{"formula": "Cd₃In₂S₆", "sg": "R3", "xc": "PBEsol, with the gap widened to HSE06's", "ion-clamped dielectric constant (E_g increased to the HSE06 value)": 5.2, "ε_static (E_g widened to the HSE06 value)": 8.9}
{"formula": "B3 MgTe", "xc": "PBEsol, with the gap widened to HSE06's", "ion-clamped dielectric constant (E_g increased to the HSE06 value)": 4.9, "ε_static (E_g widened to the HSE06 value)": 7.1}
{"formula": "CuCdAlS₃", "sg": "Cm", "xc": "PBEsol, with the gap widened to HSE06's", "ion-clamped dielectric constant (E_g increased to the HSE06 value)": 5.8, "ε_static (E_g widened to the HSE06 value)": 8.7}
{"formula": "PdO2", "sg": "P-3m1", "case": "carriers: holes", "xc": "PBEsol, with the gap widened to HSE06's", "ion-clamped dielectric constant (E_g increased to the HSE06 value)": 8.0, "ε_static (E_g widened to the HSE06 value)": 10.9}